With r2SCAN, we obtain for the Sr-Mg-Ag-Sn compound SrMgAgSn₂ (No. 119) a cell volume per atom of 26.6 Å³/atom.